DFT results

PET-MAD, harmonic, on a structure that the potential relaxed and DFT didn't predicts that WIr3Si4 (#11) has a ratio of the lowest phonon gap's upper edge to its lower (1 if there is no gap) by a learned potential of 1.24, a zero-point energy by a learned potential of 42.5 meV per atom and a vibrational entropy at 298 K by a learned potential of 225.6 J/(mol K).
r²SCAN+U predicts that CrSnF4 (#15) has a vibrational entropy (50 K) of 19.2 J/(mol K), a vibrational entropy (100 K) of 55.8 J/(mol K), a vibrational entropy (200 K) of 121.8 J/(mol K), a vibrational entropy (298 K) of 171.6 J/(mol K), a vibrational entropy (600 K) of 268.8 J/(mol K) and a vibrational entropy (1000 K) of 343.8 J/(mol K).
PBEsol+DMFT predicts that Ta2NiIrPt2Zn2 (#21) (under biaxial strain of -1.6% in the (001) plane) has an electronic heat capacity coefficient γ of 17.424 mJ/(mol K²).
PET-MAD, harmonic, on a structure that the potential relaxed and DFT didn't predicts that BiGa2O5 (#62) has a ratio of the lowest phonon gap's upper edge to its lower (1 if there is no gap) by a learned potential of 1.03, a zero-point energy by a learned potential of 64.2 meV per atom and a vibrational entropy at 298 K by a learned potential of 162.4 J/(mol K).